DFT results

RhIn2 in I4/mcm | PBEsol+DMFT | long-time d-shell moment in the paramagnet (maximum over sites): 0.046 Bohr magnetons | largest instantaneous d-electron local moment: 1.143 Bohr magnetons | quasiparticle mass renormalization: 1.055